Computed values

compound	symmetry	case	theory	remark	result
HgLiNaSiS4	I-4, No. 82	-	r²SCAN+rVV10	-	mass density 3.69 g/cc; formation energy with respect to competing phases 6 meV per atom; energy of cohesion 3.54 eV/atom
Ba2Ge	Fm-3m	-	r2SCAN	-	mass density 4.47 g/cc; formation energy with respect to competing phases 37 meV per atom; energy of cohesion 3.25 eV/atom
amorphous Ge44Sb25Se31	-	-	r²SCAN+rVV10	a learned potential made the glass	ρ 5.165 g/cc; Young's modulus 36.837 GPa; ⟨CN⟩ 3.203; average bond length 2.574 Å; formation energy per atom -0.003 eV/atom
SnHf6GeN2	Amm2, No. 38	superlattice with a 1 + 1 repeat	r2SCAN	-	mass density 12.82 g/cc; mean distance to the closest neighbouring atom 2.364 Å; a 8.675 Å; unit-cell edge length b 3.414 Å; c-axis lattice parameter 11.29 Å; Ge–neighbour distance averaged over the 8 closest atoms 2.780 Å
Tl2MnSnTe4	I-42m	-	r²SCAN+rVV10	-	mass density 7.03 g/cc; formation energy with respect to competing phases -13 meV per atom; energy of cohesion 3.07 eV/atom
Zn2La5O2	Ima2, No. 46	-	r²SCAN+rVV10	-	mass density 6.09 g/cc; formation energy with respect to competing phases 74 meV per atom; energy of cohesion 4.82 eV/atom; total density of states (TDOS) at EF 0.54 per eV per atom
Sr6GeO8	Fm-3m, No. 225	-	r2SCAN	-	mass density 4.80 g/cc; formation energy with respect to competing phases 143 meV per atom; energy of cohesion 5.22 eV/atom
Mn2La2KO7	I4/mmm, No. 139	-	r2SCAN	-	mass density 5.91 g/cc; formation energy with respect to competing phases 25 meV per atom; energy of cohesion 5.70 eV/atom; total density of states (TDOS) at EF 0.07 per eV per atom
Zr19Si14.3O66.7 glass	-	-	r²SCAN+rVV10	a learned potential made the glass	ρ 4.052 g/cc; Young's modulus 97.716 GPa; average cation coordination 5.280; average bond length 1.968 Å; formation energy per atom -3.323 eV/atom
Hf18.3Zr9.2Y3.4Si3.1O66.1 glass	-	-	r²SCAN+rVV10	a learned potential made the glass	ρ 7.35 g/cc
InNa3O3	P2_1/c, No. 14	-	r2SCAN	-	mass density 3.70 g/cc; formation energy with respect to competing phases 55 meV per atom; energy of cohesion 3.63 eV/atom
Si34.2Mg2.6O48.1N15.2 glass	-	-	a learned potential	-	ρ 2.521 g/cc; number density of atoms 75.770 atoms/nm³; mean coordination of the cations 4.041
PdAgZnGa	F-43m	-	r2SCAN	-	mass density 9.686 g/cc; mean distance to the closest neighbouring atom 2.689 Å; a 6.211 Å; mean Ga-site bond distance (CN = 8) 2.689 Å
Al5Lu2GdO12	I4_122, No. 98	-	r²SCAN+rVV10	-	mass density 6.51 g/cc; formation energy with respect to competing phases 5 meV per atom; energy of cohesion 6.92 eV/atom
amorphous Si92Al8 oxynitride with 90% N	-	-	r²SCAN+rVV10	a learned potential made the glass	ρ 3.016 g/cc; Young's modulus 243.139 GPa; average cation coordination 4.051; average bond length 1.745 Å; formation energy per atom -1.249 eV/atom
W2O3I2F2	C2/m	-	r²SCAN+D4	-	mass density 6.73 g/cc; total density of states (TDOS) at EF 0.245 per eV per atom